Calculated properties

We ran r²SCAN+SOC on cubic As4Si3 (P-43m) (remark: The undoped crystal's own electrons and holes change the coefficient by 10 μV/K or more up to 10¹⁸ per cm³ at 600 K and up to 10¹⁹ at 900 K, and the second set's often at heavier doping and lower temperature too. Those values hang on the gap, and on giving electrons and holes the same relaxation time. r2SCAN usually makes a gap too narrow. HSE06 gives these bands a gap of 0.92 eV) and found that its undoped Seebeck coefficient with scattering by density of states (600 K) is -478 μV/K and its undoped Seebeck coefficient with scattering by density of states (900 K) is -329 μV/K.
When orthorhombic B (Pnnm) is calculated with r²SCAN+SOC, the undoped Seebeck coefficient with scattering by density of states (900 K) is -301 μV/K.
When CuAu-ordered In0.5Ga0.5P is calculated with HSE06+SOC, the undoped Seebeck coefficient with scattering by density of states (900 K) is -932 μV/K.
We ran DFT-HSE06 on half-Heusler AuDyPb and found that its undoped Seebeck coefficient with scattering by density of states (300 K) is -40 μV/K, its undoped Seebeck coefficient with scattering by density of states (600 K) is -26 μV/K and its undoped Seebeck coefficient with scattering by density of states (900 K) is -15 μV/K.
When orthorhombic Ba2YInSe5 (barium yttrium indium selenide) (Cmc2_1) is calculated with r²SCAN+SOC, the undoped Seebeck coefficient with scattering by density of states (900 K) is -837 μV/K.
When monoclinic CaPd2F6 (calcium palladium fluoride) (C2/c) is calculated with r²SCAN+SOC (remark: The undoped crystal's own electrons and holes change the coefficient by 10 μV/K or more up to 10¹⁹ per cm³ at 900 K, and the second set's often at heavier doping and lower temperature too. Those values hang on the gap, and on giving electrons and holes the same relaxation time. r2SCAN usually makes a gap too narrow. HSE06 gives these bands a gap of 2.71 eV), the undoped Seebeck coefficient with scattering by density of states (600 K) is 431 μV/K and the undoped Seebeck coefficient with scattering by density of states (900 K) is 315 μV/K.
When monoclinic ordered BaTe0.5Se0.25S0.25 (P2/m) is calculated with r²SCAN+SOC, the undoped Seebeck coefficient with scattering by density of states (900 K) is -458 μV/K.
We ran r²SCAN+SOC on orthorhombic AgInSnS4 (silver indium tin sulfide) (Imma) (remark: The undoped crystal's own electrons and holes change the coefficient by 10 μV/K or more up to 10¹⁹ per cm³ at 900 K, and the second set's often at heavier doping and lower temperature too. Those values hang on the gap, and on giving electrons and holes the same relaxation time. r2SCAN usually makes a gap too narrow. HSE06 gives these bands a gap of 1.45 eV) and found that its undoped Seebeck coefficient with scattering by density of states (600 K) is -704 μV/K and its undoped Seebeck coefficient with scattering by density of states (900 K) is -440 μV/K.
When tetragonal Ba4KOSb3 (I4/mcm) is calculated with r²SCAN+SOC (remark: The undoped crystal's own electrons and holes change the coefficient by 10 μV/K or more up to 10¹⁸ per cm³ at 900 K, and the second set's often at heavier doping and lower temperature too. Those values hang on the gap, and on giving electrons and holes the same relaxation time. r2SCAN usually makes a gap too narrow. HSE06 gives these bands a gap of 1.59 eV), the undoped Seebeck coefficient with scattering by density of states (600 K) is -868 μV/K and the undoped Seebeck coefficient with scattering by density of states (900 K) is -655 μV/K.
When trigonal HoH3 (holmium hydride) (P-3c1) is calculated with r²SCAN+SOC (remark: The undoped crystal's own electrons and holes change the coefficient by 10 μV/K or more up to 10¹⁹ per cm³ at 300 K, up to 10¹⁹ at 600 K and up to 10²⁰ at 900 K, and the second set's often at heavier doping and lower temperature too. Those values hang on the gap, and on giving electrons and holes the same relaxation time. r2SCAN usually makes a gap too narrow. In the DFT code and without spin-orbit coupling, HSE06 gives these bands a gap of 0.18 eV), the undoped Seebeck coefficient with scattering by density of states (300 K) is 41 μV/K, the undoped Seebeck coefficient with scattering by density of states (600 K) is 38 μV/K and the undoped Seebeck coefficient with scattering by density of states (900 K) is 34 μV/K.
We ran r²SCAN+SOC on orthorhombic Na2S5 (sodium sulfide) (Pnma) and found that its undoped Seebeck coefficient with scattering by density of states (900 K) is -142 μV/K.
We ran HSE06+SOC on V2Mo2O11 (R-3m) and found that its undoped Seebeck coefficient with scattering by density of states (900 K) is -925 μV/K.
We ran r²SCAN+SOC on orthorhombic InP3Si (Pnma) (remark: The undoped crystal's own electrons and holes change the coefficient by 10 μV/K or more up to 10¹⁸ per cm³ at 300 K, up to 10¹⁹ at 600 K and up to 10²⁰ at 900 K, and the second set's often at heavier doping and lower temperature too. Those values, of which some even have their sign reversed, hang on the gap, and on giving electrons and holes the same relaxation time. r2SCAN usually makes a gap too narrow. HSE06 gives these bands a gap of 0.50 eV) and found that its undoped Seebeck coefficient with scattering by density of states (300 K) is -63 μV/K, its undoped Seebeck coefficient with scattering by density of states (600 K) is 31 μV/K and its undoped Seebeck coefficient with scattering by density of states (900 K) is 72 μV/K.
We ran HSE06+SOC on monoclinic AgCuTiTe3 (silver copper titanium telluride) (C2/m) and found that its undoped Seebeck coefficient with scattering by density of states (300 K) is 352 μV/K, its undoped Seebeck coefficient with scattering by density of states (600 K) is 115 μV/K and its undoped Seebeck coefficient with scattering by density of states (900 K) is 58 μV/K.